Task: estimate the r2SCAN result for ZnAgScY (F4̄3m, No. 216).
Answer: imaginary part of the interband dielectric function at 0.5 eV 37, imaginary part of the interband dielectric function at 0.75 eV 17, imaginary part of the interband dielectric function at 1 eV 14, imaginary part of the interband dielectric function at 1.25 eV 17, imaginary part of the interband dielectric function at 1.5 eV 15 and imaginary part of the interband dielectric function at 2 eV 9.4

Task: estimate the r2SCAN result for BaMgAgZn2 (Imm2).
Answer: imaginary part of the interband dielectric function at 3 eV 6.7 and imaginary part of the interband dielectric function at 5 eV 3.0

Task: estimate the r2SCAN+rVV10 result for La₄Sb₂PSe (P2/m, No. 10).
Answer: imaginary part of the interband dielectric function at 0.5 eV 1.2, imaginary part of the interband dielectric function at 0.75 eV 0.48, imaginary part of the interband dielectric function at 1 eV 0.73, imaginary part of the interband dielectric function at 1.25 eV 2.4, imaginary part of the interband dielectric function at 1.5 eV 5.4 and imaginary part of the interband dielectric function at 2 eV 7.2

Q: What does r2SCAN give for Cu₆CaGe₂ (P4/mmm, No. 123)?
A: The imaginary part of the interband dielectric function at 0.5 eV is 41, the imaginary part of the interband dielectric function at 0.75 eV is 52, the imaginary part of the interband dielectric function at 1 eV is 37, the imaginary part of the interband dielectric function at 1.25 eV is 27, the imaginary part of the interband dielectric function at 1.5 eV is 17 and the imaginary part of the interband dielectric function at 2 eV is 14.

Q: What does r2SCAN give for Ba2Rh2Cu (Immm)?
A: The imaginary part of the interband dielectric function at 3 eV is 16 and the imaginary part of the interband dielectric function at 5 eV is 5.1.